First-principles data

Sc2CCl2 (R-3m) (temperature: 600, doping: 20) was studied in scattering in proportion to the density of states in r²SCAN with spin-orbit coupling, where its Seebeck coefficient with 10²⁰ electrons per cm³ at 600 K, with scattering in proportion to the density of states equals -281 μV/K and its Seebeck coefficient with 10²⁰ holes per cm³ at 600 K, with scattering in proportion to the density of states equals 298 μV/K. Within Boltzmann transport with scattering in proportion to the density of states (r²SCAN's bands fitted to HSE06's, with spin-orbit coupling), Y2GeCl2 (R-3m, #166) (temperature: 600, bands: hse06, doping: 20) is found to have a Seebeck coefficient with 10²⁰ electrons per cm³ at 600 K, with scattering in proportion to the density of states of -222 μV/K and a Seebeck coefficient with 10²⁰ holes per cm³ at 600 K, with scattering in proportion to the density of states of 186 μV/K.